{"formula": "Rb4CaCe3S8", "sg": "R-3m", "xc": "r2SCAN+rVV10", "plasma frequency [eV]": 0.11, "rms Fermi velocity [×10⁵ m/s]": 0.10, "resistivity times mean free path [×10⁻¹⁶ Ω m²]": 533, "lowest plasma frequency [eV]": 0.02, "highest plasma frequency [eV]": 0.13, "resistivity times mean free path along best axis [×10⁻¹⁶ Ω m²]": 365}
{"formula": "Ti2PdSi2", "sg": "C2/m", "xc": "r2SCAN", "plasma frequency [eV]": 2.37, "rms Fermi velocity [×10⁵ m/s]": 2.42, "resistivity times mean free path [×10⁻¹⁶ Ω m²]": 23.1, "lowest plasma frequency [eV]": 2.10, "highest plasma frequency [eV]": 2.51, "resistivity times mean free path along best axis [×10⁻¹⁶ Ω m²]": 21.1}